HSE06 predicts that Cs₂KPb₂Cl₇ (cesium potassium lead chloride) in I4/mmm has a calculated band gap of 3.22 eV.
r²SCAN+rVV10 gives SrLaAgSe₃ (strontium lanthanum silver selenide) in P2₁/m an energy above hull of 38 meV/atom, a cohesive energy of 4.69 eV/atom and a density of 5.74 g/cm³.
r²SCAN predicts that Ac₂Co₂O₃Se₂ in I4/mmm has a volume of 18.1 Å³/atom.
r²SCAN predicts that Zn2(SeO4)(TeO3) in P21 has an electronic permittivity of 3.49, an ionic permittivity of 6.45, a refractive index of 1.87, a birefringence of 0.075, a reflectance below the gap of 0.092 and an electronic polarisability of 16.2 Å³ per formula unit.
r²SCAN predicts that the (102) surface of LaRhIn5 in P4/mmm has a surface energy of 0.93 J/m2.
HSE06 predicts that Rb₃Li₃CdCoMnSe₆ in C2/m has a calculated band gap of 2.31 eV.
r²SCAN+SOC gives the Ba-Ca-Bi compound BaCa₂Bi₂ in P3̄m1 (remark: The undoped crystal's own electrons and holes change the coefficient by 10 μV/K or more up to 10¹⁸ per cm³ at 900 K, and the second set's often at heavier doping and lower temperature too. Those values hang on the gap, and on giving electrons and holes the same relaxation time. r2SCAN usually makes a gap too narrow. HSE06 gives these bands a gap of 1.18 eV) a undoped Seebeck coefficient (a, 600 K) of -613 μV/K, a undoped Seebeck coefficient (a, 900 K) of -450 μV/K, a undoped Seebeck coefficient (c, 600 K) of 4 μV/K and a undoped Seebeck coefficient (c, 900 K) of -190 μV/K.
r²SCAN+U+rVV10 predicts that Ca₂MnSnCl₈ (calcium manganese tin chloride) in P2/m has a largest spin moment within a sphere of 4.51 μB.